compound  space group  method  result
LiMnF4·H2O  Pnma, no. 62  r²SCAN+U  EFG tensor eigenvalue V_zz for H 3.97 ×10²¹ V/m²; asymmetry parameter η of the H EFG tensor 0.11; magnitude of the H quadrupole coupling constant 0.274 MHz; highest H NQR frequency 0.213 MHz
C30H30Fe2N6O11  C2, no. 5  r²SCAN+rVV10  EFG tensor eigenvalue V_zz for Fe -8.10 ×10²¹ V/m²; asymmetry parameter η of the Fe EFG tensor 0.49
KRbS  Pnma, no. 62  r²SCAN+rVV10  EFG tensor eigenvalue V_zz for Rb 2.95 ×10²¹ V/m²; asymmetry parameter η of the Rb EFG tensor 0.20; magnitude of the Rb quadrupole coupling constant 9.52 MHz; highest Rb NQR frequency 4.79 MHz; EFG tensor eigenvalue V_zz for K -1.13 ×10²¹ V/m²; asymmetry parameter η of the K EFG tensor 0.69
zinc gallium telluride (ZnGa2Te4)  I-42m, no. 121  r²SCAN+rVV10  EFG tensor eigenvalue V_zz for Zn -0.22 ×10²¹ V/m²; asymmetry parameter η of the Zn EFG tensor 0.00; magnitude of the Zn quadrupole coupling constant 0.640 MHz; highest Zn NQR frequency 0.192 MHz; EFG tensor eigenvalue V_zz for Ga -0.182 ×10²¹ V/m²; asymmetry parameter η of the Ga EFG tensor 0.00
FeCa4N4  Ibca, no. 73  r2SCAN  EFG tensor eigenvalue V_zz for Fe -4.66 ×10²¹ V/m²; asymmetry parameter η of the Fe EFG tensor 0.43
La6GeSb2S3  C2/m, no. 12  r²SCAN+rVV10  EFG tensor eigenvalue V_zz for Ge -1.25 ×10²¹ V/m²; asymmetry parameter η of the Ge EFG tensor 0.72; magnitude of the Ge quadrupole coupling constant 5.93 MHz; highest Ge NQR frequency 0.946 MHz; EFG tensor eigenvalue V_zz for Sb 2.04 ×10²¹ V/m²; asymmetry parameter η of the Sb EFG tensor 0.67
In2PdBiS6  P2_1/m, no. 11  r²SCAN+rVV10  EFG tensor eigenvalue V_zz for Bi -25.7 ×10²¹ V/m²; asymmetry parameter η of the Bi EFG tensor 0.43; magnitude of the Bi quadrupole coupling constant 262 MHz; highest Bi NQR frequency 43.0 MHz
AuCuPd3  C2/c, no. 15  r2SCAN  EFG tensor eigenvalue V_zz for Cu -0.29 ×10²¹ V/m²; asymmetry parameter η of the Cu EFG tensor 0.98; magnitude of the Cu quadrupole coupling constant 1.55 MHz; highest Cu NQR frequency 0.894 MHz
C13H14Cl2N4OZn  P2/c  r²SCAN+rVV10  EFG tensor eigenvalue V_zz for Zn 4.61 ×10²¹ V/m²; asymmetry parameter η of the Zn EFG tensor 0.14; magnitude of the Zn quadrupole coupling constant 13.6 MHz; highest Zn NQR frequency 4.06 MHz; EFG tensor eigenvalue V_zz for O -12.2 ×10²¹ V/m²; asymmetry parameter η of the O EFG tensor 0.89
SrIrO4  Pbcm  r2SCAN  EFG tensor eigenvalue V_zz for Sr 6.07 ×10²¹ V/m²; asymmetry parameter η of the Sr EFG tensor 0.74; magnitude of the Sr quadrupole coupling constant 44.8 MHz; highest Sr NQR frequency 7.12 MHz
SnCoLa2O6  C2/m, no. 12  r²SCAN+U  EFG tensor eigenvalue V_zz for La -14.5 ×10²¹ V/m²; asymmetry parameter η of the La EFG tensor 0.72; magnitude of the La quadrupole coupling constant 72.2 MHz; highest La NQR frequency 14.6 MHz; EFG tensor eigenvalue V_zz for Co 9.68 ×10²¹ V/m²; asymmetry parameter η of the Co EFG tensor 0.53
Y2NiIrAl4  Amm2  r2SCAN  EFG tensor eigenvalue V_zz for Ni 2.49 ×10²¹ V/m²; asymmetry parameter η of the Ni EFG tensor 0.40; magnitude of the Ni quadrupole coupling constant 9.75 MHz; highest Ni NQR frequency 5.01 MHz
SnNi2Mg2  Immm, no. 71  r2SCAN  EFG tensor eigenvalue V_zz for Mg 0.89 ×10²¹ V/m²; asymmetry parameter η of the Mg EFG tensor 0.74; magnitude of the Mg quadrupole coupling constant 4.27 MHz; highest Mg NQR frequency 1.18 MHz; EFG tensor eigenvalue V_zz for Ni -1.37 ×10²¹ V/m²; asymmetry parameter η of the Ni EFG tensor 0.52
ULaKS4  Imma, no. 74  r²SCAN+rVV10  EFG tensor eigenvalue V_zz for K 0.44 ×10²¹ V/m²; asymmetry parameter η of the K EFG tensor 0.81; magnitude of the K quadrupole coupling constant 0.642 MHz; highest K NQR frequency 0.354 MHz; EFG tensor eigenvalue V_zz for La -12.2 ×10²¹ V/m²; asymmetry parameter η of the La EFG tensor 0.32
La2Pd6Zn  P-3m1  r2SCAN  EFG tensor eigenvalue V_zz for La -3.30 ×10²¹ V/m²; asymmetry parameter η of the La EFG tensor 0.00; magnitude of the La quadrupole coupling constant 16.4 MHz; highest La NQR frequency 3.52 MHz; EFG tensor eigenvalue V_zz for Pd -12.5 ×10²¹ V/m²; asymmetry parameter η of the Pd EFG tensor 0.75
TiNpCaO6  P-31c, no. 163  r²SCAN+U  EFG tensor eigenvalue V_zz for Ca -0.125 ×10²¹ V/m²; asymmetry parameter η of the Ca EFG tensor 0.00; magnitude of the Ca quadrupole coupling constant 0.123 MHz; highest Ca NQR frequency 0.026 MHz; EFG tensor eigenvalue V_zz for Ti 1.48 ×10²¹ V/m²; asymmetry parameter η of the Ti EFG tensor 0.00
Tl13Na3K8  R-3m, no. 166  r2SCAN  EFG tensor eigenvalue V_zz for Na -1.26 ×10²¹ V/m²; asymmetry parameter η of the Na EFG tensor 0.36; magnitude of the Na quadrupole coupling constant 3.16 MHz; highest Na NQR frequency 1.61 MHz
MnCaOS  Pnma, no. 62  r2SCAN  EFG tensor eigenvalue V_zz for Ca -3.18 ×10²¹ V/m²; asymmetry parameter η of the Ca EFG tensor 0.70; magnitude of the Ca quadrupole coupling constant 3.14 MHz; highest Ca NQR frequency 0.638 MHz; EFG tensor eigenvalue V_zz for Mn -7.00 ×10²¹ V/m²; asymmetry parameter η of the Mn EFG tensor 0.52
CaBa3S4  Cmmm, no. 65  r²SCAN+rVV10  EFG tensor eigenvalue V_zz for Ca 0.47 ×10²¹ V/m²; asymmetry parameter η of the Ca EFG tensor 0.08; magnitude of the Ca quadrupole coupling constant 0.459 MHz; highest Ca NQR frequency 0.098 MHz
VTi5C3  C2/m, no. 12  r2SCAN  EFG tensor eigenvalue V_zz for V 7.06 ×10²¹ V/m²; asymmetry parameter η of the V EFG tensor 0.83; magnitude of the V quadrupole coupling constant 8.88 MHz; highest V NQR frequency 1.76 MHz
C8H12FeN2O4S  Pmc2_1, no. 26  r²SCAN+rVV10  EFG tensor eigenvalue V_zz for S 1.33 ×10²¹ V/m²; asymmetry parameter η of the S EFG tensor 0.62; magnitude of the S quadrupole coupling constant 2.22 MHz; highest S NQR frequency 1.18 MHz
YMoN3  P21/m  r2SCAN  EFG tensor eigenvalue V_zz for Y -6.21 ×10²¹ V/m²; asymmetry parameter η of the Y EFG tensor 0.42; EFG tensor eigenvalue V_zz for Mo -6.69 ×10²¹ V/m²; asymmetry parameter η of the Mo EFG tensor 0.24; magnitude of the Mo quadrupole coupling constant 3.56 MHz; highest Mo NQR frequency 1.06 MHz
YAgCs2F6  Fm-3m, no. 225  r2SCAN  EFG tensor eigenvalue V_zz for Cs 0.00 ×10²¹ V/m²; EFG tensor eigenvalue V_zz for Ag 0.00 ×10²¹ V/m²; EFG tensor eigenvalue V_zz for Y 0.00 ×10²¹ V/m²; EFG tensor eigenvalue V_zz for F 2.53 ×10²¹ V/m²; asymmetry parameter η of the F EFG tensor 0.00
Ag6TeSe2  C2/c, no. 15  r2SCAN  EFG tensor eigenvalue V_zz for Te -25.8 ×10²¹ V/m²; asymmetry parameter η of the Te EFG tensor 0.05; EFG tensor eigenvalue V_zz for Se 6.49 ×10²¹ V/m²; asymmetry parameter η of the Se EFG tensor 0.49
YNi2Cu  R-3m  r2SCAN  EFG tensor eigenvalue V_zz for Cu 4.58 ×10²¹ V/m²; asymmetry parameter η of the Cu EFG tensor 0.00; magnitude of the Cu quadrupole coupling constant 24.4 MHz; highest Cu NQR frequency 12.2 MHz
BaLi2Sb2  I4/mmm, no. 139  r²SCAN+rVV10  EFG tensor eigenvalue V_zz for Li -0.033 ×10²¹ V/m²; asymmetry parameter η of the Li EFG tensor 0.00; magnitude of the Li quadrupole coupling constant 0.032 MHz; highest Li NQR frequency 0.016 MHz; EFG tensor eigenvalue V_zz for Ba 4.41 ×10²¹ V/m²; asymmetry parameter η of the Ba EFG tensor 0.00
Sr4AsNTe  Cmcm, no. 63  r²SCAN+rVV10  EFG tensor eigenvalue V_zz for As -5.79 ×10²¹ V/m²; asymmetry parameter η of the As EFG tensor 0.03; magnitude of the As quadrupole coupling constant 43.5 MHz; highest As NQR frequency 21.8 MHz; EFG tensor eigenvalue V_zz for N 2.36 ×10²¹ V/m²; asymmetry parameter η of the N EFG tensor 0.10
MoBi2SbO8  Cmmm, no. 65  r²SCAN+U  EFG tensor eigenvalue V_zz for Bi -7.78 ×10²¹ V/m²; asymmetry parameter η of the Bi EFG tensor 0.77; magnitude of the Bi quadrupole coupling constant 79.4 MHz; highest Bi NQR frequency 12.6 MHz; EFG tensor eigenvalue V_zz for Mo -20.8 ×10²¹ V/m²; asymmetry parameter η of the Mo EFG tensor 0.68
Rh2Mg3Li  P-3m1, no. 164  r2SCAN  EFG tensor eigenvalue V_zz for Li 0.01 ×10²¹ V/m²
Zr3Rh2Cu  Cmmm  r2SCAN  EFG tensor eigenvalue V_zz for Rh -2.31 ×10²¹ V/m²; asymmetry parameter η of the Rh EFG tensor 0.88; EFG tensor eigenvalue V_zz for Cu -2.60 ×10²¹ V/m²; asymmetry parameter η of the Cu EFG tensor 0.03; magnitude of the Cu quadrupole coupling constant 13.8 MHz; highest Cu NQR frequency 6.92 MHz
Co9MgY2  R3m, no. 160  r2SCAN  EFG tensor eigenvalue V_zz for Mg 0.14 ×10²¹ V/m²; asymmetry parameter η of the Mg EFG tensor 0.00; magnitude of the Mg quadrupole coupling constant 0.671 MHz; highest Mg NQR frequency 0.201 MHz
AlW2V  P4_2/mmc, no. 131  r2SCAN  EFG tensor eigenvalue V_zz for Al -0.88 ×10²¹ V/m²; asymmetry parameter η of the Al EFG tensor 0.96; magnitude of the Al quadrupole coupling constant 3.13 MHz; highest Al NQR frequency 0.833 MHz